VCu3 [Fm-3m] was studied in HSE, where its conventional cell volume equals 193.9 Å³ and its number of atoms in the cell equals 16.
Within PET-OMat-S (machine-learned potential), Bi2 Ni3 Sn2 [Cm] is found to have a unit cell volume (14 atoms) of 276.5 Å³.
C3 V4 [C2/m] was studied in PET-MAD-S 1.6 (machine-learned potential), where its conventional cell volume equals 137.8 Å³, its number of formula units Z equals 2 and its volume per atom equals 9.846 Å³.
B2 Fe5 Ni1 [Amm2] was studied in r²SCAN, where its volume of the unit cell (Z = 2) equals 158.9 Å³ and its volume per atom equals 9.930 Å³.
Heusler Ni2VSn was studied in GGA-PBEsol, where its volume of the conventional unit cell (16 atoms) equals 213.0 Å³ and its volume per atom equals 13.31 Å³.
Within r2SCAN+rVV10, K2SnH2S3 [Cm] is found to have a cell volume (Z = 2) of 364.0 Å³ and a volume per atom of 22.75 Å³.
Within SevenNet-l3i5 (machine-learned potential), O5 Sb1 W1 [Pnma] is found to have a unit cell volume of 494.5 Å³ and a number of formula units Z of 4.
Ca3 Mg1 Se4 [Pm-3m] was studied in WC, where its unit-cell volume (Z = 1) equals 193.8 Å³.
Within r2SCAN+D3, C1 I1 Nb1 [Pmmn] is found to have a conventional cell volume (Z = 2) of 137.9 Å³.
Within r2SCAN+rVV10, I4 Nb10 O23 [Cmm2] is found to have a conventional cell volume (74 atoms) of 1204 Å³ and a volume per atom of 16.27 Å³.
Within PBE+D3(BJ), NbMoSe4 [P-6m2] is found to have a unit cell volume (6 atoms) of 122.3 Å³ and a volume per atom of 20.39 Å³.
HgZnSSe [P3m1] was studied in SevenNet-l3i5 (machine-learned potential), where its cell volume equals 303.2 Å³ and its number of formula units Z equals 3.
rock-salt zirconium(IV) carbide [Fm-3m] was studied in optB88-vdW, where its conventional cell volume equals 105.0 Å³ and its number of atoms in the cell equals 8.
Cr2 Rh1 [Fd-3m] was studied in r²SCAN, where its cell volume equals 291.1 Å³ and its number of formula units Z equals 8.
Within PET-MAD-S 1.6 (machine-learned potential), Au1 S2 Sb1 [C2/m] is found to have a volume of the unit cell (8 atoms) of 172.0 Å³.
Ba1 La2 N6 Ta2 [I4/mmm] was studied in r²SCAN, where its cell volume V equals 355.3 Å³ and its number of atoms in the cell equals 22.
Within AM05, ilmenite sodium metabismuthate is found to have a cell volume V (hexagonal axes, Z = 6) of 443.4 Å³ and a volume per atom of 14.78 Å³.
Within r2SCAN+D4, Be2CuInS4 [I-42m] is found to have a unit cell volume of 278.8 Å³ and a number of formula units Z of 2.
Within r2SCAN+U, Ge1 Ni1 O5 Ru1 [P-1] is found to have a conventional cell volume of 318.1 Å³ and a number of formula units Z of 4.
Within MS2, Pt1 Ru1 [Pm-3m] is found to have a cell volume of 28.96 Å³ and a number of atoms in the cell of 2.
As2 O6 Tl3 Y1 [P-3m1] was studied in r²SCAN, where its cell volume equals 221.3 Å³ and its number of atoms in the cell equals 12.
Mo4 Nb1 Ti1 [Cmmm] was studied in SevenNet-l3i5 (machine-learned potential), where its unit cell volume (Z = 2) equals 195.9 Å³ and its volume per atom equals 16.32 Å³.
Within r2SCAN+rVV10, Cu1 Nb1 Sb1 Si1 [Cmcm] is found to have a cell volume V (160 atoms) of 2848 Å³.
Mn2 Pt5 W1 [Cmmm] was studied in r²SCAN, where its unit cell volume equals 239.2 Å³ and its number of formula units Z equals 2.